Within r2SCAN, LiCoSe2 (space group P-3m1) is found to have an average QTAIM atomic volume of Li of 3.7 Å^3, an average QTAIM atomic volume of Co of 10.4 Å^3 and an average QTAIM atomic volume of Se of 26.2 Å^3. Within r2SCAN, Ba2SrF6 (space group Immm, No. 71) is found to have an average QTAIM atomic volume of Ba of 23.9 Å^3, an average QTAIM atomic volume of Sr of 17.0 Å^3 and an average QTAIM atomic volume of F of 16.3 Å^3. Within r2SCAN, Y4PtAsSe2 (space group P2/m, No. 10) is found to have an average QTAIM atomic volume of Y of 15.7 Å^3, an average QTAIM atomic volume of Pt of 34.8 Å^3, an average QTAIM atomic volume of As of 33.3 Å^3 and an average QTAIM atomic volume of Se of 32.7 Å^3. Within r2SCAN, ScPtIn2 (space group Cmcm, No. 63) is found to have an average QTAIM atomic volume of Sc of 12.8 Å^3, an average QTAIM atomic volume of Pt of 26.5 Å^3 and an average QTAIM atomic volume of In of 21.6 Å^3. Within r²SCAN+rVV10, Au3SbTe (space group R3m, No. 160) is found to have an average QTAIM atomic volume of Au of 27.7 Å^3, an average QTAIM atomic volume of Sb of 24.7 Å^3 and an average QTAIM atomic volume of Te of 29.2 Å^3. Sc3CuZn3 (space group Imm2, No. 44) was studied in r2SCAN, where its average QTAIM atomic volume of Sc equals 12.8 Å^3, its average QTAIM atomic volume of Cu equals 19.2 Å^3 and its average QTAIM atomic volume of Zn equals 22.6 Å^3. KMnF3 (space group I4/mcm) was studied in r²SCAN+U, where its average QTAIM atomic volume of K equals 18.7 Å^3, its average QTAIM atomic volume of Mn equals 9.6 Å^3 and its average QTAIM atomic volume of F equals 14.9 Å^3. Y3NiSn5 (space group P-62m) was studied in r2SCAN, where its average QTAIM atomic volume of Y equals 17.5 Å^3, its average QTAIM atomic volume of Ni equals 16.7 Å^3 and its average QTAIM atomic volume of Sn equals 30.1 Å^3. Within r2SCAN, tau2-Cr3Al9Si is found to have an average QTAIM atomic volume of Cr of 19.2 Å^3, an average QTAIM atomic volume of Al of 12.8 Å^3 and an average QTAIM atomic volume of Si of 18.2 Å^3. Mn6Fe7 (space group R-3m, No. 166) was studied in r2SCAN, where its average QTAIM atomic volume of Mn equals 13.0 Å^3 and its average QTAIM atomic volume of Fe equals 12.8 Å^3. Within r2SCAN, Pt5Au (space group P4/mmm, No. 123) is found to have an average QTAIM atomic volume of Pt of 15.6 Å^3 and an average QTAIM atomic volume of Au of 16.2 Å^3. Within r²SCAN+rVV10, RbInAl2Br8 (space group R-3, No. 148) is found to have an average QTAIM atomic volume of Rb of 30.8 Å^3, an average QTAIM atomic volume of In of 32.7 Å^3, an average QTAIM atomic volume of Al of 5.3 Å^3 and an average QTAIM atomic volume of Br of 41.5 Å^3. Within r2SCAN, In4GaBi (space group Immm, No. 71) is found to have an average QTAIM atomic volume of In of 27.5 Å^3, an average QTAIM atomic volume of Ga of 19.8 Å^3 and an average QTAIM atomic volume of Bi of 34.4 Å^3. Cs3Ca2PaTe6 (space group C2/m, No. 12) was studied in r²SCAN+rVV10, where its average QTAIM atomic volume of Cs equals 40.4 Å^3, its average QTAIM atomic volume of Ca equals 15.2 Å^3, its average QTAIM atomic volume of Pa equals 22.3 Å^3 and its average QTAIM atomic volume of Te equals 50.9 Å^3. Within r2SCAN, CaAg2Zn9 (space group R-3m, No. 166) is found to have an average QTAIM atomic volume of Ca of 13.4 Å^3, an average QTAIM atomic volume of Ag of 19.8 Å^3 and an average QTAIM atomic volume of Zn of 15.2 Å^3. Dy2O2S (space group P-3m1) was studied in r2SCAN, where its average QTAIM atomic volume of Dy equals 14.0 Å^3, its average QTAIM atomic volume of O equals 13.8 Å^3 and its average QTAIM atomic volume of S equals 26.1 Å^3.